First-principles data

Crystal & Space group & Theory & Remark & Magnetic moment [μB/formula unit] \\
\hline
BaVO$_{2}$ & R-3m & PBEsol+SOC & not the ground state & 2.51 \\
Fe$_{5}$Al$_{4}$Si & P4/mmm & r2SCAN & - & 2.72 \\